Simulation summary

## CsDyCdTe3 (Cmcm), (011) surface, ending in Cd over Te, from the bulk band edges
HSE results
remark: 4f levels left out
surface ionization potential: 5.03 eV